{"formula": "BaRh2GaP", "sg": "I4mm", "xc": "r²SCAN", "stiffness coefficient c11 [GPa]": 167, "stiffness coefficient c12 [GPa]": 72.0, "stiffness coefficient c13 [GPa]": 47.1, "stiffness coefficient c33 [GPa]": 71.1, "stiffness coefficient c44 [GPa]": 42.0, "stiffness coefficient c66 [GPa]": 79.3}
{"formula": "YbHAt", "sg": "P4/nmm", "xc": "r2SCAN+rVV10", "calculated energy gap [eV]": 0.43}
{"formula": "FeSi", "sg": "Pm-3m", "case": "+2% biaxial strain in the (111) plane, other dimensions held", "xc": "GGA-PBEsol", "remark": "doubtful", "mean carrier speed at the Fermi energy [10⁵ m/s]": 1.660}
{"formula": "Ti2MoNi", "sg": "Fm-3m", "case": "on the lattice of Ti2MoAl", "xc": "AM05", "density of states within about 0.2 eV of the Fermi energy [states/eV per atom]": 0.579, "mean carrier speed at the Fermi energy [10⁵ m/s]": 3.126, "largest local magnetic moment (spin contribution) [μ_B]": 0.000}
{"formula": "InSb(110) [F-43m]/ZnGeP2(110) [I-42d]", "xc": "r2SCAN+rVV10", "work of separation per unit area [J m⁻²]": 0.77, "minimum distance across the interface d_min [Å]": 2.49, "interfacial dipole energy [eV]": -0.61}
{"formula": "GeSb4S7", "sg": "P21/m", "case": "Te at the Sb position (Te(Sb)), site multiplicity 2, Wyckoff letter e, coordinates 0.42 0.25 0.88", "xc": "HSE", "trap level Et − Ev (+/-) [eV]": 1.22, "trap depth Ec − Et (+/-) [eV]": 0.41}
{"formula": "BeS(110) [F-43m]/CdP2(010) [Pna21]", "xc": "r2SCAN+rVV10 with HSE06 band edges", "valence band step from CdP2 to BeS [eV]": -2.23, "conduction band step from CdP2 to BeS [eV]": -0.27}
{"formula": "Y3MgCo2", "sg": "P4/mmm", "xc": "r²SCAN", "real part of the dielectric function at 633 nm": 4.5, "imaginary part of the dielectric function at 633 nm": 18}
{"formula": "Au3Pd2", "sg": "I4/mmm", "xc": "r²SCAN", "lowest Γ-point phonon frequency excluding acoustic modes (imaginary reported as negative) [cm⁻¹]": 56.50}
{"formula": "CaB8O11(OH)4", "sg": "P21", "xc": "r²SCAN", "energy above the convex hull [meV atom⁻¹]": 0.0, "cohesive energy of the solid [eV per atom]": 6.06, "D_calc [g/cm³]": 2.14}
{"formula": "antifluorite Mg2Sn", "sg": "Fm-3m", "xc": "LAK", "formation enthalpy [eV per atom]": -0.11, "expt.": "formation enthalpy = -80.5 kJ/mol (CaF2 type (C1), 298 K)"}
{"formula": "Cs2LiPdF6", "sg": "C2/m", "xc": "r²SCAN", "total magnetic moment per atom [Bohr magnetons per atom]": 0.10}
{"formula": "Zn18Al11", "sg": "Cm", "xc": "r²SCAN", "resistivity–mean free path product along the worst axis [×10⁻¹⁶ Ω m²]": 16.7}
{"formula": "AuGaO2", "sg": "R-3m", "case": "electrons in the conduction band", "xc": "r2SCAN+SOC", "remark": "The undoped crystal's own electrons and holes change the coefficient by 10 μV/K or more up to 10¹⁸ per cm³ at 300 K, up to 10¹⁹ at 600 K and up to 10²⁰ at 900 K, and the second set's often at heavier doping and lower temperature too. Those values, of which some even have their sign reversed, hang on the gap, and on giving electrons and holes the same relaxation time. r2SCAN usually makes a gap too narrow. HSE06 gives these bands a gap of 0.94 eV", "maximum S²σ/τ at room temperature [×10¹⁰ W/(m K² s)]": 2.9, "maximum S²σ/τ at 600 K [×10¹⁰ W/(m K² s)]": 7.6, "maximum S²σ/τ at 900 K [×10¹⁰ W/(m K² s)]": 13}
{"formula": "Na2Ca3NpS6", "sg": "C2/m", "xc": "HSE", "calculated energy gap [eV]": 2.83}
{"formula": "YScMgIn", "sg": "F-43m", "xc": "r²SCAN", "lightness (L*)": 78, "redness (a*)": 0.00, "b* coordinate in CIELAB colour space": 3, "C*": 3}
{"formula": "Y3Zn2Si4", "sg": "C2/m", "xc": "r²SCAN", "unscreened Drude plasma frequency ħω_p [eV]": 3.71, "minimum unscreened ħω_p over polarizations [eV]": 3.23, "lowest-energy plasmon [eV]": 15.36, "solar absorptance of an opaque sample [%]": 46, "daylight transmittance of a 10 nm film [%]": 21, "width of the hyperbolic region [eV]": 0.00}
{"formula": "Sr2ZrTiO6", "sg": "C2/m", "xc": "GGA-PBEsol", "remark": "doubtful", "mh* (harmonic average over directions) [mₑ]": 2.086}
{"formula": "La2PdSi3", "sg": "Pmm2", "xc": "GGA-PBEsol", "volume per atom [Å3/atom]": 21.3}
{"formula": "CuAu(100) surface", "sg": "Pmma", "xc": "r²SCAN", "γ_surf [J m⁻²]": 1.10}
{"formula": "Ba6Se3TeS2", "sg": "C2/m", "xc": "GGA-PBEsol", "G_Hill [GPa]": 22.56, "VRH Young's modulus [GPa]": 56.98, "highest Γ-point phonon frequency of the simulation cell [cm⁻¹]": 180.7, "ΔE_mix vs. P4/mmm Ba2SeTe and P4/mmm Ba2SeS [meV atom⁻¹]": 1.630, "Poisson's ratio (Hill)": 0.263, "longitudinal wave speed cL in a polycrystal [km s⁻¹]": 3.767}
{"formula": "MgTiNi4", "sg": "F-43m", "xc": "GGA-PBEsol", "compression modulus [GPa]": 174}
{"formula": "CeIr2", "sg": "Fd-3m", "xc": "BEEF-vdW", "lattice constant a [Å]": 7.660, "expt.": "a = 7.571 Å (C15 Cu2Mg type)"}
{"formula": "CaLa12In3", "sg": "P4/mmm", "xc": "r²SCAN", "formation enthalpy [eV per atom]": -0.26}